Calculated properties

Calculations on Y2WO4(TeO3)2 in C2/c with DFT (r2SCAN) yield an EFG tensor eigenvalue Vzz for Y of -3.03 ×10²¹ V/m², an electric field gradient asymmetry η at the yttrium nucleus of 0.74, an EFG tensor eigenvalue Vzz for W of -44.1 ×10²¹ V/m², an electric field gradient asymmetry η at the tungsten nucleus of 0.04, an EFG tensor eigenvalue Vzz for Te of -44.6 ×10²¹ V/m² and an electric field gradient asymmetry η at the tellurium nucleus of 0.08.
With DFT (r2SCAN), we obtain for Y₃MgIn₂ in P4/mmm an EFG tensor eigenvalue Vzz for Mg of 1.15 ×10²¹ V/m², an electric field gradient asymmetry η at the magnesium nucleus of 0.00, an abs(CQ) for Mg of 5.55 MHz, a Mg NQR frequency ν_NQR (highest line) of 1.67 MHz, an EFG tensor eigenvalue Vzz for In of -4.93 ×10²¹ V/m² and an electric field gradient asymmetry η at the indium nucleus of 0.00.
With DFT (r2SCAN), we obtain for beta-B2O3 in Cmc21 an EFG tensor eigenvalue Vzz for B of -1.05 ×10²¹ V/m², an electric field gradient asymmetry η at the boron nucleus of 0.22, an abs(CQ) for B of 1.03 MHz and a B NQR frequency ν_NQR (highest line) of 0.520 MHz.
Calculations on Na₂TcF₇ in C2/c with DFT (r2SCAN) yield an EFG tensor eigenvalue Vzz for Na of 0.67 ×10²¹ V/m², an electric field gradient asymmetry η at the sodium nucleus of 0.28, an abs(CQ) for Na of 1.69 MHz, a Na NQR frequency ν_NQR (highest line) of 0.857 MHz, an EFG tensor eigenvalue Vzz for Tc of -10.2 ×10²¹ V/m² and an electric field gradient asymmetry η at the technetium nucleus of 0.51.
Calculations on Sc₃Ga₄Ge₂ in P6̄2m with DFT (r2SCAN) yield an EFG tensor eigenvalue Vzz for Sc of 0.40 ×10²¹ V/m², an electric field gradient asymmetry η at the scandium nucleus of 0.18, an abs(CQ) for Sc of 2.14 MHz, a Sc NQR frequency ν_NQR (highest line) of 0.457 MHz, an EFG tensor eigenvalue Vzz for Ge of -8.72 ×10²¹ V/m² and an electric field gradient asymmetry η at the germanium nucleus of 0.00.
Calculations on Na₄Be(NH₂)₆ in Fdd2 with DFT (r2SCAN) yield an EFG tensor eigenvalue Vzz for Be of 0.111 ×10²¹ V/m², an electric field gradient asymmetry η at the beryllium nucleus of 0.78, an abs(CQ) for Be of 0.142 MHz and a Be NQR frequency ν_NQR (highest line) of 0.078 MHz.
With DFT (r2SCAN), we obtain for La₃Pd₄Sn₄ in Immm an EFG tensor eigenvalue Vzz for Sn of 7.79 ×10²¹ V/m² and an electric field gradient asymmetry η at the tin nucleus of 0.37.
Calculations on Sc₂TiNi₄Si₄ in Immm with DFT (r2SCAN) yield an EFG tensor eigenvalue Vzz for Sc of 1.52 ×10²¹ V/m², an electric field gradient asymmetry η at the scandium nucleus of 0.72, an abs(CQ) for Sc of 8.07 MHz, a Sc NQR frequency ν_NQR (highest line) of 1.63 MHz, an EFG tensor eigenvalue Vzz for Ti of -0.59 ×10²¹ V/m² and an electric field gradient asymmetry η at the titanium nucleus of 0.92.
Calculations on CsDyMnCl₆ in P312 with r²SCAN+U+rVV10 yield an EFG tensor eigenvalue Vzz for Cs of -5.30 ×10²¹ V/m², an electric field gradient asymmetry η at the cesium nucleus of 0.00, an abs(CQ) for Cs of 0.439 MHz, a Cs NQR frequency ν_NQR (highest line) of 0.094 MHz, an EFG tensor eigenvalue Vzz for Mn of -0.37 ×10²¹ V/m² and an electric field gradient asymmetry η at the manganese nucleus of 0.00.
Calculations on Y2Co2Zn in Immm with DFT (r2SCAN) yield an EFG tensor eigenvalue Vzz for Zn of -6.55 ×10²¹ V/m², an electric field gradient asymmetry η at the zinc nucleus of 0.68, an abs(CQ) for Zn of 19.3 MHz and a Zn NQR frequency ν_NQR (highest line) of 5.39 MHz.
Calculations on Sc₃AlB₄ in Pmmm with DFT (r2SCAN) yield an EFG tensor eigenvalue Vzz for Al of -0.21 ×10²¹ V/m², an electric field gradient asymmetry η at the aluminum nucleus of 0.70, an abs(CQ) for Al of 0.753 MHz and an Al NQR frequency ν_NQR (highest line) of 0.209 MHz.
With r²SCAN+rVV10, we obtain for MgCd₂Se₂S in Cmc2₁ an EFG tensor eigenvalue Vzz for Se of -6.81 ×10²¹ V/m², an electric field gradient asymmetry η at the selenium nucleus of 0.14, an EFG tensor eigenvalue Vzz for S of -3.30 ×10²¹ V/m², an electric field gradient asymmetry η at the sulfur nucleus of 0.88, an abs(CQ) for S of 5.53 MHz and a S NQR frequency ν_NQR (highest line) of 3.11 MHz.
With r²SCAN+rVV10, we obtain for Ba₂SrBi₂ in Cmc2₁ an EFG tensor eigenvalue Vzz for Sr of 3.01 ×10²¹ V/m², an electric field gradient asymmetry η at the strontium nucleus of 0.14, an abs(CQ) for Sr of 22.2 MHz and a Sr NQR frequency ν_NQR (highest line) of 3.69 MHz.
Calculations on Ba₃AlN₃ in P2₁/c with DFT (r2SCAN) yield an EFG tensor eigenvalue Vzz for Al of 2.01 ×10²¹ V/m², an electric field gradient asymmetry η at the aluminum nucleus of 0.32, an abs(CQ) for Al of 7.13 MHz and an Al NQR frequency ν_NQR (highest line) of 2.10 MHz.
With DFT (r2SCAN), we obtain for Ba2RhZn3 in Fmmm an EFG tensor eigenvalue Vzz for Rh of 5.43 ×10²¹ V/m² and an electric field gradient asymmetry η at the rhodium nucleus of 0.37.
With DFT (r2SCAN), we obtain for TiNi₄Pt in F4̄3m an EFG tensor eigenvalue Vzz for Ti of 0.00 ×10²¹ V/m², an EFG tensor eigenvalue Vzz for Ni of 0.80 ×10²¹ V/m², an electric field gradient asymmetry η at the nickel nucleus of 0.00, an abs(CQ) for Ni of 3.13 MHz, a Ni NQR frequency ν_NQR (highest line) of 1.56 MHz and an EFG tensor eigenvalue Vzz for Pt of 0.00 ×10²¹ V/m².